[r²SCAN+U+rVV10] Cs2RbCr2Cl7 (space group I4/mmm): magnetic moment = 0.67 μ_B/atom
[r2SCAN meta-GGA] zircon-type scandium orthovanadate (space group No. 141), -3.6% strain applied along the [001] axis: median photon energy of the optical transitions = 6.942 eV, strain energy per atom = 13.86 meV per atom, uniaxial tensile stress (negative in compression) = -10.64 GPa
[r²SCAN+rVV10] Ag4Sn2Te5 (space group R-3m), 119Sn Mössbauer spectrum: δ(Sn) relative to CaSnO3 or SnO2 = 3.33 mm/s, ΔEQ(Sn) = -0.08 mm/s, main component Vzz of the EFG tensor at Sn = 0.99 ×10²¹ V/m², asymmetry parameter of the electric field gradient at Sn = 0.00
[r²SCAN with HSE06 band edges] LaSbO4 (lanthanum orthoantimonate) (space group No. 14), interstitial antimony (remark: further charges may be stable): unpaired-spin count for q = +5 = 0.00, unpaired-spin count for q = +3 = 0.00, unpaired-spin count for q = +2 = 1, unpaired-spin count for q = +1 = 0.00
[DFT (PBEsol)] FeCoPd2 (space group Pmmm): DOS near EF (about ±0.2 eV) = 1.014 states/eV per atom, average band velocity magnitude at EF = 2.727 10⁵ m/s, near-EF spin polarization = -72.66 %, maximum local spin moment = 2.944 μ_B
[r²SCAN+rVV10] rock-salt NdN(100) on rock-salt TmN(100): interfacial work of separation = 0.88 J m-2, shortest interfacial contact distance = 2.53 Å, interfacial dipole energy = -0.09 eV
[r2SCAN meta-GGA] Sc2TiCo5Si2 (space group P4/mbm): main component Vzz of the EFG tensor at Sc = -2.00 ×10²¹ V/m², asymmetry parameter of the electric field gradient at Sc = 0.66, magnitude of CQ(Sc) = 10.6 MHz, highest NQR transition frequency for Sc = 2.17 MHz, main component Vzz of the EFG tensor at Ti = -2.01 ×10²¹ V/m², asymmetry parameter of the electric field gradient at Ti = 0.00
[r2SCAN meta-GGA] Sc0.25Co0.75Pt3 (space group No. 221), randomly mixed alloy: site-averaged size of the atomic-sphere spin moment on cobalt = 2.30 μ_B, site-averaged size of the atomic-sphere spin moment on platinum = 0.23 μ_B
[DFT (PBEsol)] TiMnSb (space group No. 129): K0 = 126 GPa
[r2SCAN meta-GGA] ScSnO2F (space group No. 99): main component Vzz of the EFG tensor at Sc = 3.52 ×10²¹ V/m², asymmetry parameter of the electric field gradient at Sc = 0.00, magnitude of CQ(Sc) = 18.7 MHz, highest NQR transition frequency for Sc = 4.01 MHz, main component Vzz of the EFG tensor at Sn = -13.4 ×10²¹ V/m², asymmetry parameter of the electric field gradient at Sn = 0.00
[r²SCAN+U] MnH2CPO6 (space group No. 12) (remark: without LO-TO splitting): top zone-centre optical mode = 3180 cm⁻¹
[r2SCAN meta-GGA] Y2Ru3Ga5 (space group No. 72): Y 4d orbital occupancy per atom = 2.0, occupied Y 4d band centre relative to EF = -2.36 eV, Ru 4d orbital occupancy per atom = 7.4, occupied Ru 4d band centre relative to EF = -2.05 eV, Ga 4s orbital occupancy per atom = 1.1, occupied Ga 4s band centre relative to EF = -6.51 eV
[r2SCAN meta-GGA] Sr5Mg4In4 (space group I4/m): interstitial electron count per f.u. = 0.13
[r²SCAN+rVV10] P4O7S (space group No. 2): P 3p orbital occupancy per atom = 1.5, barycentre of the filled part of the P 3p band referenced to the valence band edge Ev = -5.31 eV, O 2p orbital occupancy per atom = 4.8, barycentre of the filled part of the O 2p band referenced to the valence band edge Ev = -4.67 eV, S 3p orbital occupancy per atom = 4.4, barycentre of the filled part of the S 3p band referenced to the valence band edge Ev = -1.23 eV
[r²SCAN+rVV10] K6SnBr8 (space group No. 148): one-dimensional r.m.s. amplitude of vibration of potassium atoms at 298 K = 0.174 Å, one-dimensional r.m.s. amplitude of vibration of tin atoms at 298 K = 0.145 Å, one-dimensional r.m.s. amplitude of vibration of bromine atoms at 298 K = 0.170 Å
[r2SCAN meta-GGA] MgPd14Sb (space group P4/mmm): R(450 nm) = 59 %, R(550 nm) = 64 %, R(633 nm) = 67 %, R(650 nm) = 68 %
[r2SCAN meta-GGA] HfWC2 (space group No. 166): magnetic moment = 0.00 μ_B/atom
[DFT (PBEsol)] MgTaNi2 (space group No. 123): DOS near EF (about ±0.2 eV) = 0.575 states/eV per atom, average band velocity magnitude at EF = 3.843 10⁵ m/s, GH = 53.76 GPa, aggregate Young's modulus Y (VRH) = 139.6 GPa, C11 = 181.7 GPa, C12 = 112.1 GPa
[DFT (PBEsol)] Cd3ZnS2Te2 (space group No. 160) (remark: without LO-TO splitting): top zone-centre optical mode = 305 cm⁻¹
[r2SCAN meta-GGA] Ag2Zn7 (space group Cmcm): DOS at the Fermi level = 0.19 per eV per atom
[r²SCAN + spin-orbit coupling] C18H21N (space group No. 2): spin splitting of the valence band = 0.00 meV, valence-band linear Rashba/Dresselhaus spin-splitting coefficient = 0.00 eV Å, conduction-band spin splitting = 0.00 meV, conduction-band spin-splitting constant α = 0.00 eV Å
[r2SCAN meta-GGA] C40 chromium disilicide (space group No. 180): root-mean-square displacement of chromium along the c axis at 298 K = 0.048 Å, rms thermal displacement of Cr atoms normal to the c axis at 298 K = 0.047 Å, root-mean-square displacement of silicon along the c axis at 298 K = 0.058 Å, rms thermal displacement of Si atoms normal to the c axis at 298 K = 0.059 Å
[r2SCAN meta-GGA] Dy3BeCrS7 (space group P63): one-dimensional r.m.s. amplitude of vibration of dysprosium atoms at 298 K = 0.088 Å, one-dimensional r.m.s. amplitude of vibration of beryllium atoms at 298 K = 0.094 Å, one-dimensional r.m.s. amplitude of vibration of chromium atoms at 298 K = 0.074 Å, one-dimensional r.m.s. amplitude of vibration of sulfur atoms at 298 K = 0.085 Å
[r²SCAN+rVV10] 1L MoSe2/Cu(100) interface: ideal work of separation (unrelaxed) = 0.989 J m-2, vertical separation dz at the interface = 2.40 Å, work function Φ of the contact = 4.67 eV, vacuum level (VL) shift due to the added sheet = -0.197 eV
[r2SCAN meta-GGA] La2RuPdC (space group P4/mmm): K0 = 102 GPa
[HSE06 hybrid DFT] Tl2VBr4Cl2 (space group C2/m): computed Eg = 1.75 eV
[r²SCAN+rVV10] Fm-3m TaC(100) on Pm-3n W(100): interfacial work of separation = 3.93 J m-2, shortest interfacial contact distance = 2.28 Å, work function of TaC minus that of W = -1.49 eV
[DFT (PBEsol)] HfInN2 (space group No. 129), 4/4 SL: DOS near EF (about ±0.4 eV) = 0.205 states/eV per atom
[r²SCAN + spin-orbit coupling] Fe5NiRh2 (space group No. 139): total spin magnetisation (μ₀M_spin) = 2.11 T
[DFT (PBEsol)] Sc3Mn2IrSn2Ge (space group Pm): formation energy from the elements = -0.54 eV atom⁻¹
[DFT (PBEsol)] Cs5CuAs2 (space group R-3m) (remark: doubtful): static εr = 18.5
[HSE06 hybrid DFT] KFeCrS3 (space group No. 11): computed Eg = 0.00 eV